Formula, Space group, Method, Result
LaPd₄Sb₂, No. 136, DFT-r2SCAN, states at Fermi level with spin-orbit coupling 0.51 per eV per atom
Au₂Zn, No. 71, DFT-r2SCAN, states at Fermi level with spin-orbit coupling 0.25 per eV per atom
W₃Mo, No. 8, DFT-r2SCAN, states at Fermi level with spin-orbit coupling 0.39 per eV per atom
Hf3CuZn12, P4/mmm, DFT-r2SCAN, states at Fermi level with spin-orbit coupling 0.33 per eV per atom; cohesive energy with spin-orbit coupling 2.66 eV/atom
Ru₄InSb₁₂, No. 204, DFT-r2SCAN, states at Fermi level with spin-orbit coupling 0.74 per eV per atom
Sc₂Pt₃Sn, No. 164, DFT-r2SCAN, states at Fermi level with spin-orbit coupling 0.47 per eV per atom
ScHfZr₁₄, No. 38, DFT-r2SCAN, states at Fermi level with spin-orbit coupling 0.97 per eV per atom; cohesive energy with spin-orbit coupling 5.45 eV/atom
Nb₉Pt₄Ga, No. 140, DFT-r2SCAN, states at Fermi level with spin-orbit coupling 0.69 per eV per atom
Ni7IrPt4, P-3m1, DFT-r2SCAN, states at Fermi level with spin-orbit coupling 0.78 per eV per atom; cohesive energy with spin-orbit coupling 4.94 eV/atom
YZrPt2, P21/m, DFT-r2SCAN, states at Fermi level with spin-orbit coupling 0.65 per eV per atom; cohesive energy with spin-orbit coupling 6.23 eV/atom
LaAu₂As₂, No. 63, DFT-r2SCAN, states at Fermi level with spin-orbit coupling 0.34 per eV per atom
Hf₂NiSi, No. 11, DFT-r2SCAN, states at Fermi level with spin-orbit coupling 0.63 per eV per atom; cohesive energy with spin-orbit coupling 6.03 eV/atom
YThPt₆, No. 123, DFT-r2SCAN, states at Fermi level with spin-orbit coupling 0.38 per eV per atom
YSc₂Sb₃, No. 139, r²SCAN+rVV10, states at Fermi level with spin-orbit coupling 0.13 per eV per atom
TiPt₁₂In₃, No. 123, DFT-r2SCAN, states at Fermi level with spin-orbit coupling 0.59 per eV per atom
CrHfN₂, No. 141, DFT-r2SCAN, states at Fermi level with spin-orbit coupling 0.30 per eV per atom; cohesive energy with spin-orbit coupling 6.12 eV/atom
Sr₂ScRh₄Sn₃, No. 115, DFT-r2SCAN, states at Fermi level with spin-orbit coupling 0.46 per eV per atom
Zr6ZnBi2, P-62m, DFT-r2SCAN, states at Fermi level with spin-orbit coupling 0.47 per eV per atom
Ba₃Bi, No. 11, r²SCAN+rVV10, states at Fermi level with spin-orbit coupling 0.34 per eV per atom
Ca₅Pt₂Ag, No. 140, DFT-r2SCAN, states at Fermi level with spin-orbit coupling 0.64 per eV per atom
Ta2CSb2, R-3m, r²SCAN+rVV10, states at Fermi level with spin-orbit coupling 0.43 per eV per atom
HfZr₂Ni₂Rh₂As₄, No. 6, DFT-r2SCAN, states at Fermi level with spin-orbit coupling 0.67 per eV per atom
Ti₅Sn₃As, No. 193, DFT-r2SCAN, states at Fermi level with spin-orbit coupling 0.51 per eV per atom
AuSn3Se4, I4/mmm, r²SCAN+rVV10, states at Fermi level with spin-orbit coupling 0.31 per eV per atom
AcFeCoSi₂, No. 119, DFT-r2SCAN, states at Fermi level with spin-orbit coupling 0.54 per eV per atom
Heusler Ru₂HfSn, -, DFT-r2SCAN, states at Fermi level with spin-orbit coupling 0.03 per eV per atom
RaMgAs₂, No. 42, r²SCAN+rVV10, states at Fermi level with spin-orbit coupling 0.06 per eV per atom
Ta₆Nb₅Ir, No. 71, DFT-r2SCAN, states at Fermi level with spin-orbit coupling 0.94 per eV per atom; cohesive energy with spin-orbit coupling 7.12 eV/atom
Sr2Pt4GaSb3, P-4m2, DFT-r2SCAN, states at Fermi level with spin-orbit coupling 0.47 per eV per atom
Sr₂LaSb₂, No. 164, r²SCAN+rVV10, states at Fermi level with spin-orbit coupling 0.44 per eV per atom
Ta₂CrFe₃, No. 166, DFT-r2SCAN, states at Fermi level with spin-orbit coupling 0.75 per eV per atom; cohesive energy with spin-orbit coupling 5.43 eV/atom
Ca₂PdAu₆, No. 164, DFT-r2SCAN, states at Fermi level with spin-orbit coupling 0.28 per eV per atom